DFT results

cubic CaO (100)/rhombohedral SrZrN2 (10-14) stack
functional: r2SCAN+rVV10 with HSE06 band edges
VBO (film − the substrate): -2.33 eV
CBO (film − the substrate): 1.83 eV

ordered In0.5Ga0.5Te [#160]
functional: HSE06+D3
calculated direct gap Eg^dir: 0.87 eV
volumetric mass density: 5.89 g/cm3
energy relative to the most stable decomposition products: 22 meV/atom

KCaAsO4 [#63]
functional: r²SCAN
distance to the convex hull: 8 meV/atom
E_coh: 4.73 eV per atom
volumetric mass density: 3.45 g/cm3

zinc blende Si0.5Ge0.5, substitutional gallium impurity at the silicon site next to a substitutional carbon impurity at the silicon site, ordered alloy
functional: r²SCAN
remark: C_Si–Ga_Si(-1) can rearrange into a lower defect; C_Si(0) can rearrange into a lower defect
Eb (positive if bound) for C_Si^0 + Ga_Si^- → (C_Si-Ga_Si)^-: 0.04 eV

kawazulite (Bi2Te2Se)
functional: vdW-DF-cx
depth of the highest occupied state below the vacuum level in an isolated layer: 5.472 eV
2D magnetization M2D of a freestanding layer: 0 μB per nm²
calculated ΔE (lowest direct gap − fundamental gap, free-standing 1L): 0.34 eV
calculated ΔEg (free-standing 1L − bulk): 0.79 eV

MnPdTe4 [#12]
functional: r2SCAN+rVV10
shear elastic modulus: 21.2 GPa
modulus of elasticity in tension: 55.3 GPa
Poisson's ratio σ: 0.31
volumetric mass density: 7.33 g/cm3
B: 45.0 GPa
universal anisotropy index A^U: 1.6

Ca3ZrSi2O9 [P21/c], Co on Zr's site, in the growth that favours it most
functional: r2SCAN with HSE06 band edges
formation energy at the VBM for charge state 0: 2.06 eV
formation energy at the VBM for charge state -1: 4.02 eV
formation energy at the VBM for charge state -2: 7.71 eV

NaMgHg2F8 [#12]
functional: HSE06
calculated VBM–CBM gap: 0.00 eV